First-principles data

According to LDA, GePTe3 [R-3, No. 148] has a wavenumber of the lowest-lying optical phonon at the Brillouin zone centre (negative if imaginary) of 52.73 1/cm.

At the HSE06 level, WRh2Al [P4/mmm, No. 123] shows a wavenumber of the lowest-lying optical phonon at the Brillouin zone centre (negative if imaginary) of 139.9 1/cm.